Simulation summary

We ran r2SCAN with HSE06 band edges on a native Ti interstitial (Tiᵢ) in brookite TiO₂ (defect formation energy minimized over growth conditions) (remark: further charges may be stable) and found that its defect formation enthalpy with the Fermi energy at midgap is -4.52 eV. When Hf₂NiSi₃ in Fmmm is calculated with DFT-r2SCAN, the L* is 76, the redness (a*) is 0.00, the CIELAB b* is -1 and the C* value in CIELAB color space is 1.